BaPd2Ag4 [I4/mmm], neutral Pd vacancy, 28-atom cell / r2SCAN+SOC / average DOS within approximately ±0.4 eV of the Fermi level: 0.304 states/eV per atom